Rb3KMg2F9 in P-3m1, no. 164; DFT (r2SCAN); energy above the convex hull: 65 meV per atom; E_coh: 4.07 eV atom⁻¹; density of states at the Fermi energy: 0.81 per eV per atom; unrenormalized Sommerfeld coefficient γ0: 28.6 mJ/(mol K²); calculated density: 3.58 g/cc
Ca2Sn2AsP in P4mm; r2SCAN+rVV10; energy above the convex hull: 2 meV per atom; E_coh: 3.87 eV atom⁻¹; density of states at the Fermi energy: 0.23 per eV per atom; unrenormalized Sommerfeld coefficient γ0: 3.30 mJ/(mol K²); calculated density: 4.50 g/cc; formation energy per atom including spin-orbit coupling: -0.874 eV atom⁻¹
HfZrPd2Au2In2 in P-4m2, no. 115; DFT (r2SCAN); energy above the convex hull: 68 meV per atom; E_coh: 4.61 eV atom⁻¹; density of states at the Fermi energy: 0.40 per eV per atom; unrenormalized Sommerfeld coefficient γ0: 7.44 mJ/(mol K²); calculated density: 12.45 g/cc; formation energy per atom including spin-orbit coupling: -0.630 eV atom⁻¹
VNi9Ga2 in P4/mmm, no. 123; DFT (r2SCAN); energy above the convex hull: 0.0 meV per atom; E_coh: 4.63 eV atom⁻¹; density of states at the Fermi energy: 0.53 per eV per atom; unrenormalized Sommerfeld coefficient γ0: 15.1 mJ/(mol K²); calculated density: 9.07 g/cc
GeSb3Se6 in R3, no. 146; r2SCAN+rVV10; energy above the convex hull: 117 meV per atom; E_coh: 3.03 eV atom⁻¹; density of states at the Fermi energy: 0.30 per eV per atom; unrenormalized Sommerfeld coefficient γ0: 7.1 mJ/(mol K²); calculated density: 5.04 g/cc; formation energy per atom including spin-orbit coupling: -0.165 eV atom⁻¹
Hf4TiZn3 in P4/mmm, no. 123; DFT (r2SCAN); energy above the convex hull: 47 meV per atom; E_coh: 4.49 eV atom⁻¹; density of states at the Fermi energy: 0.66 per eV per atom; unrenormalized Sommerfeld coefficient γ0: 12.40 mJ/(mol K²); calculated density: 10.84 g/cc; formation energy per atom including spin-orbit coupling: -0.174 eV atom⁻¹
La8Ga2Sn in C2/m; DFT (r2SCAN); energy above the convex hull: 46 meV per atom; E_coh: 4.11 eV atom⁻¹; density of states at the Fermi energy: 0.84 per eV per atom; unrenormalized Sommerfeld coefficient γ0: 21.8 mJ/(mol K²); calculated density: 6.63 g/cc; formation energy per atom including spin-orbit coupling: -0.440 eV atom⁻¹
Rh5SnGe in P4/mmm, no. 123; DFT (r2SCAN); energy above the convex hull: 94 meV per atom; E_coh: 5.18 eV atom⁻¹; density of states at the Fermi energy: 0.78 per eV per atom; unrenormalized Sommerfeld coefficient γ0: 12.81 mJ/(mol K²); calculated density: 10.94 g/cc; formation energy per atom including spin-orbit coupling: -0.269 eV atom⁻¹